DFT results

Crystal; Symmetry; Theory; Result
CoNi2Se6; No. 12; r2SCAN+rVV10; "convex hull distance ΔE_hull 34 meV atom⁻¹; energy of cohesion 3.76 eV per atom; electronic density of states at the Fermi level N(EF) 0.29 per eV per atom; band value of the electronic specific heat coefficient 6.21 mJ/(mol K²); density 6.26 g/cm3"
Sc4CO3; No. 221; r2SCAN; "convex hull distance ΔE_hull 28 meV atom⁻¹; energy of cohesion 6.72 eV per atom; electronic density of states at the Fermi level N(EF) 0.29 per eV per atom; band value of the electronic specific heat coefficient 5.44 mJ/(mol K²); density 4.37 g/cm3"
Al5GaZn6; No. 65; r2SCAN; "convex hull distance ΔE_hull 55 meV atom⁻¹; energy of cohesion 2.41 eV per atom; electronic density of states at the Fermi level N(EF) 0.29 per eV per atom; band value of the electronic specific heat coefficient 8.3 mJ/(mol K²); density 5.37 g/cm3"
PtCr2N; No. 59; r2SCAN; "convex hull distance ΔE_hull 174 meV atom⁻¹; energy of cohesion 4.86 eV per atom; electronic density of states at the Fermi level N(EF) 0.37 per eV per atom; band value of the electronic specific heat coefficient 3.52 mJ/(mol K²); density 11.09 g/cm3; formation energy E_f calculated with spin–orbit coupling (SOC) -0.488 eV per atom"